Computed values

formula & space group & system & theory & remark & result \\
\hline
SrCrO4 (strontium chromate) & P21/c & - & DFT (r2SCAN) & - & averaged LO-phonon energy ELO 39 meV \\
Y2Cu2Zn15 & R-3m & - & DFT (r2SCAN) & - & imaginary part of the dielectric constant due to interband transitions at 3 eV 19; imaginary part of the dielectric constant due to interband transitions at 5 eV 6.4 \\
ScBiAs2Se4Te2 & Cm & - & HSE06+D3(BJ) & - & calculated bandgap energy 1.00 eV \\
Cd2(SO4)(OH)2 & C2/c & vanadium-on-Cd substitution, growth conditions giving the lowest defect formation energy & r2SCAN with HSE06 band edges & - & defect formation energy at the valence band maximum (q = +3) -2.64 eV; defect formation energy at the valence band maximum (q = +2) -2.65 eV; defect formation energy at the valence band maximum (q = +1) -1.41 eV; defect formation energy at the valence band maximum (q = 0) 2.01 eV \\
TiPt3Cu2 & Cmmm & - & DFT (r2SCAN) & - & N(EF) including spin-orbit coupling 0.38 per eV per atom; atomisation energy per atom including spin-orbit effects 5.25 eV atom⁻¹ \\
Cd3In2GaP3Se3 & Cm & biaxially strained by -0.8% in the (010) plane & PET-OMat-S (machine-learned potential) & - & lowest optical-branch frequency at the BZ center (negative for an imaginary mode) 42.73 cm-1 \\
TiMoRu6 & P4/mmm & - & PET-OMat-S (machine-learned potential) & without LO-TO splitting & maximum zone-center phonon frequency (no LO-TO splitting) 207 cm-1 \\
KSrAsO4·8H2O & I41md & electrons & r2SCAN+SOC & - & thermopower at 300 K for a doping level of 1e+18 cm⁻³ -415 μV K⁻¹; thermopower at 300 K for a doping level of 1e+19 cm⁻³ -223 μV K⁻¹; thermopower at 300 K for a doping level of 1e+20 cm⁻³ -74 μV K⁻¹ \\
rhombohedral lithium cobalt oxide (10-14) on tetragonal Ba2ZrO4(110) & - & - & r2SCAN+rVV10 with HSE06 band edges & - & barrier height for holes going from LiCoO2 to Ba2ZrO4 0.36 eV; barrier height for electrons going from Ba2ZrO4 to LiCoO2 0.00 eV \\
Sc6C2O2N & C2/m & - & DFT (r2SCAN) & - & product of resistivity and electron mean free path along the least favourable axis 31.8 ×10⁻¹⁶ Ω m² \\
Ti3O3N2 & Cmcm & - & r2SCAN+SOC & - & intrinsic σ/τ along the a axis at 900 K 0.00010 ×10¹⁸ per Ω m s; σb/τ (undoped, 900 K) 2.9e-05 ×10¹⁸ per Ω m s; intrinsic c-axis conductivity per unit relaxation time (σc/τ) at T = 900 K 5e-05 ×10¹⁸ per Ω m s \\
TiPd6In(001) surface & P4/mmm & terminated by 2 Pd over TiPd and, on the other side, terminated by PdIn over 2 Pd & DFT (r2SCAN) & - & average surface energy 1.40 J/m²; mean tensile surface stress averaged over in-plane directions 1.6 N/m \\
MgRu2Ga2 & P4/mbm & - & DFT (r2SCAN) & - & heat of formation -0.32 eV atom⁻¹ \\
NiBO3 & R-3c & - & r2SCAN+U & - & main component Vzz of the EFG tensor at Ni -0.51 ×10²¹ V/m²; η of the EFG at Ni 0.00; Ni quadrupolar coupling constant CQ (absolute value) 1.99 MHz; highest-frequency Ni NQR line 0.995 MHz; main component Vzz of the EFG tensor at B 2.76 ×10²¹ V/m²; η of the EFG at B 0.00 \\
Ti2PtAl3 & Cmmm & - & DFT (r2SCAN) & - & density 6.69 g/cc; decomposition energy (negative if stable) 41 meV atom⁻¹; atomisation energy per atom 5.02 eV atom⁻¹; DOS(EF) 0.34 per eV per atom \\
DyOs2(10-11) surface & P63/mmc & terminated by a half-occupied layer of Os over DyOs & DFT (r2SCAN) & - & perpendicular relaxation of the outermost osmium atoms away from the slab's central plane -0.34 Å \\